Calculated properties

At the r2SCAN meta-GGA level, BaMgMo2O8 (space group P-3m1) shows a unit-cell volume (Z = 1) of 202.0 Å³. At the DFT (PBEsol) level, PbHgS2 (space group P3m1) shows a cell volume V of 353.7 Å³ and a number of formula units Z of 3. At the r2SCAN meta-GGA level, LuMg2Rh4Bi (space group R-3m) shows a unit-cell volume (hexagonal axes, 24 atoms) of 399.8 Å³. According to r2SCAN meta-GGA, Rb2AuBr (space group R3m) has a conventional cell volume (hexagonal axes, Z = 3) of 501.8 Å³ and a volume per atom of 41.82 Å³. According to MACE-MPA-0+D3(BJ) (machine-learned potential), Ga4Te2SeS (space group Pm) has a volume of the unit cell of 209.1 Å³, a number of formula units Z of 1 and a volume per atom of 26.13 Å³. At the r2SCAN meta-GGA level, Cu2PdSn (space group P21/m) shows a conventional cell volume of 118.2 Å³ and a number of atoms in the cell of 8. At the r2SCAN+D4 level, LuSeBr (space group Pmmn) shows a volume of the conventional unit cell (Z = 2) of 177.7 Å³ and a volume per atom of 29.62 Å³. At the r2SCAN meta-GGA level, V2Al3Zn3 (space group C222) (remark: doubtful) shows a volume of the conventional unit cell (Z = 2) of 230.7 Å³. According to DFT (PBEsol), Hg5Zn2Se7 (space group I-4m2) has a cell volume V (Z = 2) of 751.7 Å³ and a volume per atom of 26.85 Å³. According to HSE03, Sc6As2SeS3 (space group C2) has a volume of the conventional unit cell of 454.3 Å³, a number of atoms in the cell of 24 and a volume per atom of 18.93 Å³. According to r2SCAN meta-GGA, TlLaTe2 (space group R-3m) has a volume of the unit cell (hexagonal axes) of 460.0 Å³, a number of formula units Z of 3 and a volume per atom of 38.33 Å³. According to r2SCAN+D3(BJ), W2ZrS5Te (space group P3m1) has a cell volume (9 atoms) of 183.8 Å³. At the revTPSS level, barium antimonate (space group P-31m) shows a cell volume of 144.3 Å³ and a number of formula units Z of 1. According to r2SCAN+rVV10, SrRuGe (space group P4/nmm) has a unit-cell volume of 136.5 Å³ and a number of atoms in the cell of 6. At the HSE06 hybrid DFT level, Mg2HgF6 (space group C2/m) shows a conventional cell volume (18 atoms) of 241.9 Å³. According to EAM (force field), AgCo2Ni (space group I4/mmm) has a cell volume of 103.0 Å³ and a number of atoms in the cell of 8. At the DFT (PBEsol) level, HfZnMn (space group I4mm) shows a conventional cell volume of 92.50 Å³ and a number of formula units Z of 2. At the HSE06 hybrid DFT level, BeAg2GeO4 (space group I-4) shows a volume of the unit cell (16 atoms) of 189.8 Å³ and a volume per atom of 11.86 Å³. According to PET-OMAD-S (machine-learned potential), tantalum pentoxide (space group Pmmn) (remark: doubtful) has a unit cell volume of 192.9 Å³ and a number of formula units Z of 2. At the DFT (PBEsol) level, Sr3V2O8 (space group R-3m) shows a volume of the conventional unit cell (hexagonal axes) of 538.7 Å³ and a number of atoms in the cell of 39. At the MACE-MPA-0 (machine-learned potential) level, Ni8ZnSi2 (space group Immm) shows a cell volume V (Z = 2) of 250.1 Å³. At the r2SCAN meta-GGA level, DyHgPb (space group P-62m) shows a unit cell volume of 239.3 Å³ and a number of formula units Z of 3. At the PET-MAD-S 1.6 (machine-learned potential) level, TiVMoPt (space group F-43m) shows a unit-cell volume (Z = 4) of 235.9 Å³. At the HSE12s level, CaPtSn (space group P4/nmm) shows a unit-cell volume (6 atoms) of 147.5 Å³. At the DFT (PBEsol) level, AlGa7P2As6 (space group Cm) shows a conventional cell volume of 705.2 Å³, a number of formula units Z of 2 and a volume per atom of 22.04 Å³. According to MACE-MPA-0 (machine-learned potential), SrTiNiAs2 (space group I-4m2) has a unit cell volume (Z = 2) of 205.7 Å³. According to DFT (PBE), hexagonal tungsten carbide has a unit cell volume of 21.09 Å³ and a number of atoms in the cell of 2. According to PET-OMAD-S (machine-learned potential), Sr3CaAg8 (space group C2) has a cell volume V (24 atoms) of 574.5 Å³. According to HSE06 hybrid DFT, rock-salt SrS (space group Fm-3m) has a unit cell volume of 219.8 Å³, a number of formula units Z of 4 and a volume per atom of 27.48 Å³. According to optPBE-vdW, FePtPdCu (space group F222) has a volume of the conventional unit cell (16 atoms) of 224.8 Å³. According to DFT (PBEsol), Y2Hf3N4 (space group P-3m1) has a unit cell volume (9 atoms) of 124.4 Å³ and a volume per atom of 13.83 Å³. At the r2SCAN+D4 level, HgGa2Se2 (space group R-3m) shows a unit-cell volume (hexagonal axes) of 401.4 Å³, a number of atoms in the cell of 15 and a volume per atom of 26.76 Å³.